Q: What does HSE give for FeTc2F8 [P-1]?
A: The calculated least direct gap is 2.15 eV.

Task: estimate the HSE result for Ac2 K2 O10 Zr3 [I4/mmm].
Answer: calculated least direct gap 5.01 eV, calculated band gap with spin-orbit coupling 4.94 eV and calculated least direct gap with spin-orbit coupling 4.98 eV

Task: estimate the GW (G0W0@r²SCAN) result for Ba1 Na2 O6 Si2 [P2$_1$].
Answer: calculated least direct gap 7.50 eV, quasiparticle weight at valence top 0.80, quasiparticle weight at conduction bottom 0.87, calculated band gap with spin-orbit coupling 7.50 eV and calculated least direct gap with spin-orbit coupling 7.50 eV

Task: estimate the HSE result for GaOF [Pnma].
Answer: calculated least direct gap 4.72 eV